Computed values

At the PET-OMat-S (machine-learned potential) level, CuCo6Pd (Amm2) shows a cell volume of 186.1 Å³ and a number of formula units Z of 2.